Calculated properties

## Tl2SiS3 (P-1, #2)
r2SCAN+rVV10 with HSE06 band edges results
p-type pinning level above the valence band edge: -0.03 eV

## Al3BC3 (P63cm, #185)
r2SCAN with HSE06 band edges results
p-type pinning level above the valence band edge: -0.19 eV
n-type Fermi-level limit below the conduction band edge: -0.52 eV

## strontium peroxide (C2/c, #15)
r2SCAN with HSE06 band edges results
remark: only lower bounds
p-type pinning level above the valence band edge: 0.09 eV

## half-Heusler TaPtGa
r2SCAN with HSE06 band edges results
p-type pinning level above the valence band edge: 0.02 eV
n-type Fermi-level limit below the conduction band edge: -0.04 eV